DFT results

At the r²SCAN level, CoGa2 [P4/mmm, No. 123] shows a Young's modulus of 182 GPa.

According to r2SCAN+rVV10, non-crystalline C66H34 (ρ = 2.601 g/cm³) (remark: a learned potential made the glass) has a Young's modulus of 449.494 GPa, a mean coordination of 3.688, a mean bond length of 1.495 Å, a formation energy of 0.306 eV/atom and a pressure of 26.525 GPa.

According to r2SCAN+rVV10, non-crystalline Si20C28N15H37 (ρ = 2.404 g/cm³) (remark: a learned potential made the glass) has a Young's modulus of 181 GPa, a mean coordination of 3.70, a mean bond length of 1.742 Å, a formation energy of -0.245 eV/atom and a pressure of 6.0 GPa.

According to r2SCAN+rVV10, amorphous Si54C27H19 at 2.405 g/cm³ (remark: a learned potential made the glass) has a Young's modulus of 146.738 GPa, a mean bond length of 2.064 Å, a formation energy of 0.170 eV/atom and a pressure of -0.341 GPa.

At the r2SCAN+rVV10 level, non-crystalline Si7C72N8H13 (ρ = 3.075 g/cm³) (remark: a learned potential made the glass) shows a Young's modulus of 516.437 GPa, a mean coordination of 3.707, a mean bond length of 1.568 Å, a formation energy of 0.387 eV/atom and a pressure of 19.681 GPa.

At the r2SCAN+rVV10 level, non-crystalline B26C48N26 (ρ = 3.254 g/cm³) (remark: a learned potential made the glass) shows a Young's modulus of 650.265 GPa, a mean coordination of 3.717, a mean bond length of 1.522 Å, a formation energy of 0.060 eV/atom and a pressure of 23.099 GPa.